DFT results

At the r²SCAN+rVV10 level, SrAg2RuCl8 (P-1) shows a net magnetic moment of 0.00 μB per formula unit.

According to r²SCAN+rVV10, rhombohedral NbSbS<sub>2</sub> (R-3m) (remark: the magnetic order is undecided) has a magnetic moment of 0.7 μB per formula unit.